Simulation summary

Within r2SCAN with spin–orbit coupling, mobile electrons in orthorhombic silicon disulfide is found to have a peak τ-scaled power factor σS²/τ at 300 K of 7.7 ×10¹⁰ W/(m K² s), a peak τ-scaled power factor σS²/τ at 600 K of 19 ×10¹⁰ W/(m K² s) and a peak τ-scaled power factor σS²/τ at 900 K of 32 ×10¹⁰ W/(m K² s).

Mobile electrons in tetragonal HgZnSe₂ (I-42d, #122) was studied in r2SCAN with spin–orbit coupling (remark: The undoped crystal's own electrons and holes change the coefficient by 10 μV/K or more up to 10¹⁸ per cm³ at 900 K, and the second set's often at heavier doping and lower temperature too. Those values hang on the gap, and on giving electrons and holes the same relaxation time. r2SCAN usually makes a gap too narrow. HSE06 gives these bands a gap of 0.92 eV), where its peak τ-scaled power factor σS²/τ at 300 K equals 0.82 ×10¹⁰ W/(m K² s), its peak τ-scaled power factor σS²/τ at 600 K equals 2.3 ×10¹⁰ W/(m K² s) and its peak τ-scaled power factor σS²/τ at 900 K equals 4.4 ×10¹⁰ W/(m K² s).

Within r2SCAN with spin–orbit coupling, mobile electrons in orthorhombic Ag₂AlF₅ (Immm, #71) is found to have a peak τ-scaled power factor σS²/τ at 300 K of 3.2 ×10¹⁰ W/(m K² s), a peak τ-scaled power factor σS²/τ at 600 K of 8.9 ×10¹⁰ W/(m K² s) and a peak τ-scaled power factor σS²/τ at 900 K of 16 ×10¹⁰ W/(m K² s).

Electrons in LiAs (P21/c) was studied in HSE06 with spin–orbit coupling, where its peak τ-scaled power factor σS²/τ at 300 K equals 8.4 ×10¹⁰ W/(m K² s), its peak τ-scaled power factor σS²/τ at 600 K equals 22 ×10¹⁰ W/(m K² s) and its peak τ-scaled power factor σS²/τ at 900 K equals 37 ×10¹⁰ W/(m K² s).

Electrons in C2H3CuN4 (P21/c) was studied in HSE06 with spin–orbit coupling, where its peak τ-scaled power factor σS²/τ at 300 K equals 9.5 ×10¹⁰ W/(m K² s), its peak τ-scaled power factor σS²/τ at 600 K equals 18 ×10¹⁰ W/(m K² s) and its peak τ-scaled power factor σS²/τ at 900 K equals 25 ×10¹⁰ W/(m K² s).

P-type conduction in cubic Ca₆ZrO₈ (Fm-3m, #225) was studied in HSE06 with spin–orbit coupling, where its peak τ-scaled power factor σS²/τ at 300 K equals 21 ×10¹⁰ W/(m K² s), its peak τ-scaled power factor σS²/τ at 600 K equals 31 ×10¹⁰ W/(m K² s) and its peak τ-scaled power factor σS²/τ at 900 K equals 35 ×10¹⁰ W/(m K² s).

Electrons in SrCaHf2O6 (Imm2) was studied in r2SCAN with spin–orbit coupling, where its peak τ-scaled power factor σS²/τ at 300 K equals 4.2 ×10¹⁰ W/(m K² s), its peak τ-scaled power factor σS²/τ at 600 K equals 16 ×10¹⁰ W/(m K² s) and its peak τ-scaled power factor σS²/τ at 900 K equals 36 ×10¹⁰ W/(m K² s).

Within r2SCAN with spin–orbit coupling, mobile electrons in rhombohedral Ag₈SF₆ (R-3, #148) (remark: The undoped crystal's own electrons and holes change the coefficient by 10 μV/K or more up to 10¹⁹ per cm³ at 600 K and up to 10¹⁹ at 900 K, and the second set's often at heavier doping and lower temperature too. Those values hang on the gap, and on giving electrons and holes the same relaxation time. r2SCAN usually makes a gap too narrow. HSE06 gives these bands a gap of 1.08 eV) is found to have a peak τ-scaled power factor σS²/τ at 300 K of 2.4 ×10¹⁰ W/(m K² s), a peak τ-scaled power factor σS²/τ at 600 K of 6.9 ×10¹⁰ W/(m K² s) and a peak τ-scaled power factor σS²/τ at 900 K of 13 ×10¹⁰ W/(m K² s).